Calculations on MgSnTeO6 (space group P321, #150) with r²SCAN + SOC yield an energy separation of the spin-split valence bands of 5 meV and an energy separation of the spin-split conduction bands of 0.00 meV.